Calculated properties

* PtCoO2(01-12) (R-3m)/TaRuSb(110) (F-43m): r²SCAN+rVV10 shortest distance across the interface 2.01 Å, potential step due to the interface dipole 0.89 eV
* TiO(201) (C2/m)/CdS(110) (F-43m): r²SCAN+rVV10 shortest distance across the interface 2.31 Å, potential step due to the interface dipole -1.81 eV
* NiSb2(010) (Pnnm)/Dy2O3(110) (Ia-3): r²SCAN+rVV10 shortest distance across the interface 2.05 Å, potential step due to the interface dipole 2.26 eV
* Pm-3m RuAl(111) on R3c BaB2O4(11-20): r²SCAN+rVV10 shortest distance across the interface 2.06 Å, potential step due to the interface dipole 2.37 eV
* TiC(100) (Fm-3m)/Sc2O2S(0001) (P63/mmc): r²SCAN+rVV10 shortest distance across the interface 2.00 Å, potential step due to the interface dipole -0.10 eV
* Bi2Ti4O11(100) (C2/c)/ZnGa2Se4(001) (I-4): r²SCAN+rVV10 shortest distance across the interface 1.86 Å
* TaAs(001) (I41md)/Mo5Si3(100) (I4/mcm): r²SCAN+rVV10 shortest distance across the interface 2.55 Å, junction contact potential 0.152 eV
* Pt(111) (Fm-3m)/Sr4P2O(001) (I4/mmm), fit 2: r²SCAN+rVV10 shortest distance across the interface 2.37 Å, potential step due to the interface dipole 3.26 eV
* HfN(100) (Fm-3m)/NaYS2(10-11) (R-3m): r²SCAN+rVV10 shortest distance across the interface 2.49 Å, potential step due to the interface dipole -0.41 eV
* Ni3Se2(10-11) (R32)/P(010) (Cmce): r²SCAN+rVV10 shortest distance across the interface 2.13 Å, potential step due to the interface dipole -0.0238 eV
* Mo3Ga(100) (Pm-3n)/NbP(001) (I41md): r²SCAN+rVV10 shortest distance across the interface 2.51 Å
* Co2MnSn(110) (Fm-3m)/ZnAl2O4(110) (Fd-3m): r²SCAN+rVV10 shortest distance across the interface 1.84 Å, potential step due to the interface dipole -0.52 eV
* TiAl(101) (P4/mmm)/AlN(11-20) (P63mc): r²SCAN+rVV10 shortest distance across the interface 1.97 Å, potential step due to the interface dipole 0.515 eV
* P63/mmc Ti3AlC2(0001) on P21/m ZrSe3(001): r²SCAN+rVV10 shortest distance across the interface 2.42 Å, potential step due to the interface dipole 0.06 eV
* Sn(101) (I41/amd)/K3AuO(110) (Pm-3m): r²SCAN+rVV10 shortest distance across the interface 2.04 Å, potential step due to the interface dipole 3.46 eV
* Ta2Te3(20-1) (C2/m)/NaBr(110) (Fm-3m): r²SCAN+rVV10 shortest distance across the interface 3.16 Å, potential step due to the interface dipole 0.0333 eV
* GeTe(11-20) (R3m)/B4C(010) (Cm): r²SCAN+rVV10 shortest distance across the interface 2.02 Å
* CuI(100) (F-43m)/Si(100) (Fd-3m): r²SCAN+rVV10 shortest distance across the interface 2.26 Å, potential step due to the interface dipole 0.631 eV
* Pm-3m TmAu(111) on C2/m In2Ge2O7(010): r²SCAN+rVV10 shortest distance across the interface 2.04 Å, potential step due to the interface dipole -1.60 eV
* Nb(110) (Im-3m)/Gd2O3(110) (Ia-3): r²SCAN+rVV10 shortest distance across the interface 2.02 Å, potential step due to the interface dipole 3.11 eV
* Pd20Te7(01-12) (R-3)/BaTiO3(100) (Amm2): r²SCAN+rVV10 shortest distance across the interface 2.15 Å, potential step due to the interface dipole 0.24 eV
* P42/mnm RuO2(110) on F-43m InAs(110), fit 2: r²SCAN+rVV10 shortest distance across the interface 1.85 Å, potential step due to the interface dipole 0.874 eV
* C(0001) (P63/mmc)/CdS(111)A (F-43m), fit 2: r²SCAN+rVV10 shortest distance across the interface 3.38 Å, potential step due to the interface dipole -0.453 eV
* AgAlSe2(101) (I-42d)/MgSiAs2(101) (I-42d), fit 2: r²SCAN+rVV10 minimum film–substrate interatomic distance 2.51 Å